Simulation summary

At the DFT-r2SCAN level, monoclinic Li4SiS4 [C2/c] shows a cell volume (36 atoms) of 614.2 Å³.
According to DFT-PBEsol, tetragonal LaCuZnGe2 [I-4m2] has a cell volume of 182.7 Å³ and a number of atoms in the cell of 10.
At the DFT-r2SCAN level, InGaAs2 [P-42c] shows a cell volume of 407.8 Å³ and a number of atoms in the cell of 16.
At the r2SCAN, at 300 K with vibrations level, monoclinic CaSnSiO5 [C2/c] shows a cell volume of 395.5 Å³, a number of formula units Z of 4 and a volume per atom of 12.36 Å³.
According to DFT-PBEsol, tetragonal TlSnBi [I4mm] has a cell volume of 174.2 Å³ and a number of formula units Z of 2.
At the optPBE-vdW level, cubic SiH4 [I-43m] shows a cell volume (Z = 2) of 140.7 Å³.
At the DFT-r2SCAN level, Pd2HfSi [Cmcm] shows a cell volume (16 atoms) of 252.5 Å³.
At the DFT-r2SCAN level, rhombohedral NiTi3S6 [R-3] shows a cell volume (hexagonal axes) of 515.4 Å³, a number of formula units Z of 3 and a volume per atom of 17.18 Å³.